Calculated properties

Ag3Zr6TiHf2 (Cmmm), (001) biaxial strain, ε = +3% / SevenNet-l3i5 (machine-learned potential) / lowest optical phonon frequency at Γ (imaginary shown as negative): 59.52 cm^-1
Zn2LiNaK2Te4 (C222) / PBEsol / lowest optical phonon frequency at Γ (imaginary shown as negative): 49.85 cm^-1 / direction-averaged optical dielectric constant: 6.471 / direction-averaged n(0): 2.544
Pt2SnHfSe8 (P2/m) / rVV10 (remark: doubtful: differences from other cells or methods may come from unequal k-meshes, smearings or other settings) / lowest optical phonon frequency at Γ (imaginary shown as negative): -61.07 cm^-1
SnCuLiMgS4 (I-4), +3% (001) biaxial strain, out-of-plane dimension fixed / HSE06 / lowest optical phonon frequency at Γ (imaginary shown as negative): 82.58 cm^-1
SnCa2Te3 (Immm), +2% [010] uniaxial strain, lateral dimensions fixed / r2SCAN / lowest optical phonon frequency at Γ (imaginary shown as negative): -45.63 cm^-1 / direction-averaged optical dielectric constant: 10.32 / direction-averaged n(0): 3.213
In3TePS (P3m1) / SevenNet-l3i5 (machine-learned potential) / lowest optical phonon frequency at Γ (imaginary shown as negative): 48.51 cm^-1
GaHf2Sb3 (P-4m2), under 1.5 GPa pressure / HISS / lowest optical phonon frequency at Γ (imaginary shown as negative): 82.01 cm^-1
CaSr7N4 (R3m) / HSE06 / lowest optical phonon frequency at Γ (imaginary shown as negative): 88.67 cm^-1